DFT results

Compound	Symmetry	Functional	Result
CdInAlTe4	I-4	r2SCAN+rVV10	density-of-states mass of the electrons 0.52 mₑ; electron mass in the lightest direction 0.44 mₑ; electron mass in the heaviest direction 0.74 mₑ; electrons' distance to the next band at their edge 0.64 eV; density-of-states mass of the holes 2.08 mₑ; hole mass in the lightest direction 0.66 mₑ
KLiAl2Sb2	P-6m2	r2SCAN+rVV10	density-of-states mass of the electrons 1.52 mₑ; electron mass in the lightest direction 0.25 mₑ; electron mass in the heaviest direction 1.89 mₑ; electrons' distance to the next band at their edge 0.71 eV; density-of-states mass of the holes 1.20 mₑ; hole mass in the lightest direction 0.16 mₑ
Pb2ZnTeO6	Fm-3m	r2SCAN+rVV10	density-of-states mass of the electrons 0.32 mₑ; electron mass in the lightest direction 0.32 mₑ; electron mass in the heaviest direction 0.32 mₑ; electrons' distance to the next band at their edge 5.00 eV; density-of-states mass of the holes 4.71 mₑ; hole mass in the lightest direction 1.27 mₑ
α-TeO2	-	r2SCAN	density-of-states mass of the electrons 2.67 mₑ; electron mass in the lightest direction 0.99 mₑ; electron mass in the heaviest direction 1.33 mₑ; electrons' distance to the next band at their edge 1.17 eV; density-of-states mass of the holes 6.85 mₑ; hole mass in the lightest direction 2.29 mₑ
MgSb2Se4	Fd-3m	r2SCAN+rVV10	density-of-states mass of the electrons 0.98 mₑ; electron mass in the lightest direction 0.25 mₑ; electron mass in the heaviest direction 0.25 mₑ; electrons' distance to the next band at their edge 0.26 eV; density-of-states mass of the holes 2.98 mₑ; hole mass in the lightest direction 0.65 mₑ
Li3CuS2	Ibam	r2SCAN+rVV10	density-of-states mass of the electrons 0.50 mₑ; electron mass in the lightest direction 0.36 mₑ; electron mass in the heaviest direction 0.40 mₑ; electrons' distance to the next band at their edge 1.06 eV; density-of-states mass of the holes 1.08 mₑ; hole mass in the lightest direction 0.53 mₑ
Rb2Cr3Se4	Cm	r2SCAN+rVV10	density-of-states mass of the electrons 1.42 mₑ; electron mass in the lightest direction 0.67 mₑ; electron mass in the heaviest direction 4.68 mₑ; electrons' distance to the next band at their edge 0.80 eV; density-of-states mass of the holes 2.70 mₑ; hole mass in the lightest direction 0.75 mₑ
Ge5Te4Se	R3m	r2SCAN+D4	density-of-states mass of the electrons 0.89 mₑ; electrons' least distance to the next band, among the states near their edge 0.23 eV; electron mass in the lightest direction 0.11 mₑ; electron mass in the heaviest direction 0.34 mₑ; electrons' distance to the next band at their edge 0.42 eV; density-of-states mass of the holes 2.46 mₑ
RbLiO	P63/mmc	r2SCAN	density-of-states mass of the electrons 0.39 mₑ; electron mass in the lightest direction 0.40 mₑ; electron mass in the heaviest direction 0.41 mₑ; electrons' distance to the next band at their edge 1.56 eV; density-of-states mass of the holes 4.99 mₑ; hole mass in the lightest direction 2.18 mₑ
CaTeO3	Pnma	r2SCAN	density-of-states mass of the electrons 4.95 mₑ; electron mass in the lightest direction 0.85 mₑ; electron mass in the heaviest direction 4.59 mₑ; electrons' distance to the next band at their edge 0.28 eV; density-of-states mass of the holes 2.11 mₑ; hole mass in the lightest direction 0.95 mₑ
GeAsTe4I3	P3m1	r2SCAN+D4	density-of-states mass of the electrons 0.44 mₑ; electrons' least distance to the next band, among the states near their edge 0.25 eV; electron mass in the lightest direction 0.26 mₑ; electron mass in the heaviest direction 4.85 mₑ; electrons' distance to the next band at their edge 0.40 eV; density-of-states mass of the holes 5.60 mₑ
Mg2ZnTeO6	P-1	r2SCAN	density-of-states mass of the electrons 0.38 mₑ; electron mass in the lightest direction 0.36 mₑ; electron mass in the heaviest direction 0.41 mₑ; electrons' distance to the next band at their edge 1.99 eV; density-of-states mass of the holes 5.51 mₑ; hole mass in the lightest direction 1.97 mₑ